First-principles data

When C<sub>5</sub>H<sub>10</sub>Ag<sub>2</sub>N<sub>4</sub>S<sub>2</sub> (P2/c) is calculated with HSE06, the calculated electronic band gap is 4.50 eV.
We ran TASK on the AsCa<sub>2</sub>CdSb (100) surface (Cmc2<sub>1</sub>) (6.6 Å film) and found that its calculated electronic band gap is 1.24 eV.
When LiRuSe<sub>3</sub> (R-3) is calculated with r2SCAN+rVV10, the calculated electronic band gap is 0.00 eV.
We ran HSE06 on the (110) surface of WTiO4 (I41md) (4.7 Å film) and found that its calculated electronic band gap is 0.00 eV.
We ran r2SCAN+rVV10 on Ba2PaScAs4 (P2/m) and found that its calculated electronic band gap is 0.22 eV.
When MgMnPt<sub>2</sub> (P4/mmm) is calculated with r2SCAN, the calculated electronic band gap is 0.00 eV.
When CeCrCsO<sub>4</sub> (Imma) is calculated with HSE06, the calculated electronic band gap is 2.38 eV.
We ran GW (G0W0@r2SCAN) on Ge<sub>2</sub>Lu<sub>2</sub>O<sub>7</sub> (C2/m) and found that its calculated electronic band gap is 6.62 eV.
When Lu2YAlO6 (R-3) is calculated with LDA, the calculated electronic band gap is 3.96 eV.
When Ni3Pt2 (I4/mmm) is calculated with r2SCAN, the calculated electronic band gap is 0.00 eV.
When YScAl2O6 (Pmc21) is calculated with HSE06, the calculated electronic band gap is 6.31 eV.
We ran r2SCAN on As<sub>7</sub>Nb<sub>9</sub>Pd (P-6) and found that its calculated electronic band gap is 0.00 eV.
We ran r2SCAN+rVV10 on Br<sub>8</sub>InNa<sub>2</sub>Pu (P2/m) and found that its calculated electronic band gap is 1.07 eV.
When AsBaRb (P6<sub>3</sub>/mmc) is calculated with PBEsol, the calculated electronic band gap is 0.52 eV.
We ran HSEsol on Be<sub>4</sub>GeTe<sub>5</sub> (P3m1) and found that its calculated electronic band gap is 1.44 eV.
We ran r2SCAN+rVV10 on C<sub>17</sub>H<sub>19</sub>ClN<sub>2</sub>Ti (P-1) and found that its calculated electronic band gap is 1.61 eV.
We ran HSE06 on Au<sub>2</sub>Se<sub>4</sub>SiSr (I222) and found that its calculated electronic band gap is 1.34 eV.
When Rb2ZnCl4 (I4/mmm) is calculated with GW (G0W0@HSE06), the calculated electronic band gap is 6.41 eV.
We ran r2SCAN on Ag<sub>4</sub>Hf<sub>2</sub>S<sub>4</sub>SeTe (Cm) and found that its calculated electronic band gap is 1.28 eV.
When BaC2 (C2/c) is calculated with HISS, the calculated electronic band gap is 3.83 eV.
We ran HSE06 on Mo<sub>2</sub>O<sub>6</sub>W (P4<sub>2</sub>/mnm) and found that its calculated electronic band gap is 0.17 eV.
We ran r2SCAN on CuHfTi (P4/mmm) and found that its calculated electronic band gap is 0.00 eV.
We ran HSE06+D3(BJ) on C12H8N2Te4 (P-1) (+2% biaxial strain in the (001) plane, other dimensions held) and found that its calculated electronic band gap is 0.00 eV.
When Cu<sub>2</sub>GaInO<sub>4</sub> (P-6m2) is calculated with HSE06, the calculated electronic band gap is 1.85 eV.